compound & space group & method & result \\
\hline
Li6TcO6 & P-1 & r2SCAN meta-GGA & energy above the convex hull 60 meV per atom; atomization energy per atom 4.46 eV atom⁻¹; DOS at the Fermi level 0.10 per eV per atom; band value of the electronic specific heat coefficient 3.0 mJ/(mol K²); density 3.15 g/cm3 \\
tetragonal intermetallic TiCrPt6 & P4/mmm & r2SCAN meta-GGA & energy above the convex hull 0.0 meV per atom; atomization energy per atom 5.93 eV atom⁻¹; DOS at the Fermi level 0.83 per eV per atom; band value of the electronic specific heat coefficient 15.60 mJ/(mol K²); density 17.62 g/cm3; formation energy E_f calculated with spin–orbit coupling (SOC) -0.626 eV atom⁻¹ \\